Calculated properties

r2SCAN meta-GGA gives YNiP2 (I-4m2) a N(E) within ~0.2 eV of EF of 0.310 states/eV per atom, a Fermi velocity averaged over the Fermi surface of 6.227 10⁵ m/s, a direction-averaged Drude plasma frequency of 4.492 eV, a Drude plasma frequency for light polarized in the basal plane of 4.435 eV, an intraband plasma frequency ωp (E ∥ c) of 4.602 eV and a ρ × λ (directional average) of 15.94 10⁻¹⁶ Ω m².
r2SCAN meta-GGA predicts that BaMg4Zn (Pmma) has a Mg–Zn nearest-neighbor distance of 2.68 angstrom and a Ba–Zn nearest-neighbor distance of 3.35 angstrom.
r2SCAN+rVV10 predicts that Rb2CdCl3F (Immm) has a V/N of 26.9 Å³/atom.
PET-MAD-S 1.6 (machine-learned potential) predicts that a neutral Sb vacancy (next to 2 S and 4 Te) in a sheet of Sb4STe5 (40-atom cell, from the pure elements) has a formation enthalpy of 1.16 eV.
r2SCAN+SOC gives a F atom occupying a B lattice site in Ta3B2 (P4/mbm) (1/12 substitution) (remark: doubtful: it includes the strain energy of another functional's geometry) a ΔE_sub of 0.97 eV.
r2SCAN meta-GGA predicts that MgIrGa (I4mm) (remark: elastically unstable) has a mass density of 10.5 g/cc.
r2SCAN meta-GGA gives YMgPt6 (P4/mmm) an ε′(633 nm) of 7.1 and an imaginary permittivity ε″ at 633 nm of 21.
r2SCAN meta-GGA predicts that Zr2Ta4Ni6Al (R-3m) has a bulk modulus of 196 GPa.
r2SCAN+U gives YMg30CoO32 (P4/mmm) a V/N of 9.5 Å³/atom.
TPSSh predicts that TiAuGa (F-43m) ((001) plane strained biaxially by -2.4%) has a calculated direct band gap of 1.093 eV.
r2SCAN meta-GGA predicts that BaCuSi2P3 (P21/m) (remark: without LO-TO splitting) has an ω_max(Γ) of 516 1/cm.
r2SCAN+rVV10 shifted to the HSE06 gap predicts that Au2SeCl2 (P-1) has a calculated blueshift of the absorption onset from the bandgap of 0.78 eV, an absorption threshold for vertical transitions at α = 10 μm⁻¹ of 1.41 eV and a η_max of an ideal 0.5 μm thick solar cell (direct transitions only) of 7.2 %.